{"formula": "amorphous Al2O3", "case": "Na on Al's site, mean over sites", "xc": "HSE06", "remark": "this method missed its lab check; a learned potential made the glass", "vertical defect level above Ev, charge state -1 to -2 [eV]": 3.67, "E_CBM − ε_vert(-1→-2) [eV]": 1.79}
{"formula": "BaCa(SO4)2", "sg": "P-3m1, No. 164", "case": "positive charge carriers (holes)", "xc": "HSE06 + SOC", "peak thermoelectric power factor per relaxation time at 300 K [×10¹⁰ W/(m K² s)]": 9.9, "peak thermoelectric power factor per relaxation time at 600 K [×10¹⁰ W/(m K² s)]": 19, "peak thermoelectric power factor per relaxation time at 900 K [×10¹⁰ W/(m K² s)]": 23}
{"formula": "ZnTl2SnP4", "sg": "I-42m", "xc": "PBEsol", "lowest zone-center optical phonon frequency (negative if imaginary) [cm-1]": 50.78}
{"formula": "AlAs", "case": "v_As–v_Al complex", "xc": "HSE06", "remark": "v_Al(+1) can rearrange into a lower defect; v_Al can rearrange into a lower defect", "Eb (energy released on pairing) for Fermi energy at the valence band edge [eV]": 1.71}
{"formula": "Co7In", "sg": "Fm-3m, No. 225", "xc": "LDA", "remark": "doubtful", "density of states within about 0.2 eV of the Fermi energy [states/eV per atom]": 1.673}
{"formula": "Ti6PtSb2", "sg": "P-62m, No. 189", "case": "antimony-121 Mössbauer spectra", "xc": "r2SCAN", "antimony isomer shift referenced to InSb [mm/s]": 2.16, "Mössbauer quadrupole coupling of antimony [mm/s]": -2.84, "zz component of the Sb electric-field-gradient tensor in its principal axis system [×10²¹ V/m²]": 6.47, "(Vxx − Vyy)/Vzz at the Sb site": 0.00}
{"formula": "Ba5Zn2(BO3)4F2", "sg": "C2/c, No. 15", "case": "electron carriers", "xc": "HSE06 + SOC", "Seebeck coefficient at 600 K and a carrier concentration of 1e+18 cm⁻³ [μV/K]": -508, "Seebeck coefficient at 600 K and a carrier concentration of 1e+19 cm⁻³ [μV/K]": -312, "Seebeck coefficient at 600 K and a carrier concentration of 1e+20 cm⁻³ [μV/K]": -133}
{"formula": "In3PO4", "sg": "P63, No. 173", "xc": "r2SCAN", "elastic stiffness constant C11 [GPa]": 32.2, "elastic stiffness constant C12 [GPa]": 6.0, "elastic stiffness constant C13 [GPa]": 11.7, "elastic stiffness constant C33 [GPa]": 52.1, "elastic stiffness constant C44 [GPa]": 20.8}
{"formula": "SrMgPd2(11-20) slab", "sg": "R-3m, No. 166", "case": "6.8 Å film", "xc": "HSE06", "density of states within about 0.2 eV of the Fermi energy [states/eV per atom]": 0.381}
{"formula": "CuBe2AlS4", "sg": "I-4, No. 82", "xc": "r2SCAN", "average volume per atom [Å3/atom]": 16.3}
{"formula": "Te", "sg": "P3121, No. 152", "case": "-1.2% uniaxial strain along [0001]", "xc": "PBEsol", "remark": "doubtful: it relaxed to a cell whose proportions differ from the given one's by over 8%", "calculated direct band gap [eV]": 0.048, "measured": "unstrained Te (P3121): band gap = 0.33 eV (0 K)"}
{"formula": "V5Cr4", "sg": "I4/mmm, No. 139", "xc": "r2SCAN", "ρλ figure of merit along the worst transport axis [×10⁻¹⁶ Ω m²]": 11.3}
{"formula": "Sr2Pt3Zn5", "sg": "Ibam, No. 72", "xc": "r2SCAN", "absorption cross section per unit volume of a small sphere in water from 400 to 700 nm [μm²/μm³]": 23, "absorption cross section per unit volume of a small sphere in water from 700 to 1350 nm [μm²/μm³]": 5.0}
{"formula": "WMoS4", "sg": "P-6m2", "case": "at 600 K", "xc": "r²SCAN+rVV10", "median MFP of heat-carrying phonons [nm]": 120, "median phonon group velocity (heat-carrying modes) [km s⁻¹]": 3.2, "median phonon lifetime (heat-carrying modes) [ps]": 27}
{"formula": "Pr2O2Te", "sg": "I4/mmm, No. 139", "xc": "r2SCAN", "root-mean-square displacement of praseodymium along the c axis at 298 K [Å]": 0.079, "u_rms of Pr perpendicular to c at 298 K [Å]": 0.074, "root-mean-square displacement of oxygen along the c axis at 298 K [Å]": 0.094, "u_rms of O perpendicular to c at 298 K [Å]": 0.077, "root-mean-square displacement of tellurium along the c axis at 298 K [Å]": 0.097, "u_rms of Te perpendicular to c at 298 K [Å]": 0.108}
{"formula": "Ni4In3Bi3", "sg": "Pm, No. 6", "case": "Mn_Ni defect (site 3 of 4), 25% Mn", "xc": "PBEsol", "density of states within about 0.4 eV of the Fermi energy [states/eV per atom]": 0.638, "spin polarization near the Fermi level [%]": -14.98, "cell spin magnetic moment [μB]": 3.533, "maximum spin magnetic moment on a single atom [μB]": 3.298}
{"formula": "CaSnS2(100) slab", "sg": "P4/nmm, No. 129", "case": "8.1 Å film", "xc": "PBEsol", "surface EA [eV]": 3.29}
{"formula": "ScTa3", "sg": "P63/mmc, No. 194", "xc": "r2SCAN", "calculated band gap [eV]": 0.00}
{"formula": "cubic Sc2O3", "sg": "Ia-3", "case": "N on O's site next to interstitial H", "xc": "HSE06", "remark": "shallow levels aren't counted", "minimum stable charge [e]": -2}
{"formula": "LaSiTe3", "sg": "P21/c, No. 14", "xc": "r²SCAN+rVV10", "me* at 4° from the (100) plane normal [m_e]": 0.60, "effective mass of electrons along the crystallographic b axis [m_e]": 1.5, "electron m* at 4° relative to the c axis [m_e]": 2.4}
{"formula": "antiperovskite Ti3InC", "sg": "Pm-3m, No. 221", "xc": "r2SCAN", "mean Bader atomic volume of titanium [Å^3]": 11.2, "mean Bader atomic volume of indium [Å^3]": 28.0, "mean Bader atomic volume of carbon [Å^3]": 14.3}
{"formula": "LaAu2ZnGa2", "sg": "P-3m1, No. 164", "xc": "r2SCAN", "wavelength of the dip in reflectivity [nm]": 470, "dip reflectivity R_dip [%]": 48}
{"formula": "MoCo", "sg": "P4/mmm, No. 123", "case": "-1% biaxial strain in the (001) plane", "xc": "LDA", "lowest zone-center optical phonon frequency (negative if imaginary) [cm-1]": 186.4}
{"formula": "CuZn2AlSe4", "sg": "I-42m", "case": "neutral Se vacancy, Se-rich", "xc": "r2SCAN", "unrelaxed defect formation energy [eV]": 4.58, "Δμ_tot [μB]": 0.0}